Cu2B2SeS3 (C2) (gap: HSE06, wavelength: 589, thickness: 500) was studied in an independent-particle absorption spectrum (r2SCAN+rVV10, shifted to HSE06's gap), where its computed height of the onset of absorption above the band gap equals 0.67 eV, its refractive index at 589 nm equals 2.90 and its birefringence at 589 nm equals 0.088. Within an independent-particle absorption spectrum (r2SCAN+rVV10, shifted to HSE06's gap), SrTb₂S₄ (Pnma) (remark: 4f levels left out) is found to have a computed height of the onset of absorption above the band gap of 0.74 eV, a birefringence at 589 nm of 0.061 and a refractive index at 589 nm of 2.49.